## Sr5Ag2O8 (space group I4/mmm), absolute temperature 300 K
DFT-r2SCAN results
50% thermal conductivity accumulation frequency: 54 cm⁻¹
90% thermal conductivity accumulation frequency: 301 cm⁻¹

## InGe2NbO8 (space group I-4m2)
DFT-r2SCAN results
min. optical phonon freq. at Γ (imag. as negative): 106.3 cm⁻¹
orientation-averaged phonon thermal conductivity at room temperature: 8.606 W/(m K)
κL (⊥ c, 300 K): 9.040 W/(m K)
lattice thermal conductivity parallel to c (300 K): 7.738 W/(m K)
κl,avg (300 K, no isotope scattering): 8.656 W/(m K)